Mg<sub>2</sub>ScTaO<sub>6</sub> (space group R3, No. 146), 300 K by DFT (r2SCAN) -> 3rd-order/2nd-order force ratio in percent for thermal displacements with classical statistics 14, four-phonon share of heat-carrying phonon scattering in per cent 3, Wigner coherence term as a percentage of total κ<sub>L</sub> 4
Mg<sub>4</sub>In<sub>3</sub> (space group Immm, No. 71) by DFT (r2SCAN) -> optical dielectric constant (real part, 633 nm) -35, absorptive part ε<sub>2</sub> of the complex permittivity for 633 nm light 28
Y<sub>4</sub>Te<sub>3</sub> (space group R-3m, No. 166) by DFT (LDA) -> min. optical phonon freq. at Γ (imag. as negative) 58.97 1/cm
F-43m NbFeSb(110) on P41212 SiO2(100) by r²SCAN+rVV10 -> shortest interfacial contact distance 1.98 angstrom
MgV<sub>8</sub>(PO<sub>4</sub>)<sub>12</sub> (space group P1, No. 1) by hybrid DFT (HSE06) -> maximum magnitude of the atomic-sphere moment μ(V) 0.80 μ_B
NaCdAs (space group P4/nmm, No. 129) by DFT (r2SCAN) -> formation energy from the elements -0.48 eV/atom
Ti on BP(110) by r²SCAN with HSE06 band edges (remark: this method failed a lab check: a barrier's change between two contacts on one III–V crystal; this method failed a lab check: a barrier's change between two nitrides or other such compounds on Si or Ge) -> E<sub>c</sub> − E<sub>F</sub> at the interface 0.889 eV, E<sub>F</sub> − E<sub>v</sub> at the interface 1.06 eV
BaHOCl (space group Pnma, No. 62), neutral Cl vacancy (VCl), 32-site supercell by DFT (r2SCAN) -> net spin magnetic moment per cell 1 μ_B, maximum local spin moment 0.027 μ_B
V<sub>4</sub>GeC<sub>2</sub>As (space group P-6m2, No. 187) by DFT (r2SCAN) -> width of the hyperbolic region 0.00 eV, mean imaginary part of the interband dielectric function from 800 to 2500 nm 42
YPd<sub>5</sub>Sn<sub>2</sub> (space group Immm, No. 71) by DFT (r2SCAN) -> C<sub>11</sub> 153 GPa, C<sub>12</sub> 94.2 GPa, C<sub>13</sub> 101 GPa, C<sub>22</sub> 186 GPa, C<sub>23</sub> 103 GPa, C<sub>33</sub> 213 GPa
CaRhIn<sub>4</sub> (space group Pmma, No. 51), (101) slab, terminated by half a layer of In, with Ca beneath by DFT (r2SCAN) -> direction-averaged surface stress (tensile positive) 0.7 N/m
Ni<sub>8</sub>GaB<sub>2</sub> (space group C2/m, No. 12) by DFT (r2SCAN) -> imaginary part of the dielectric constant due to interband transitions at 3 eV 9.5, imaginary part of the dielectric constant due to interband transitions at 5 eV 8.1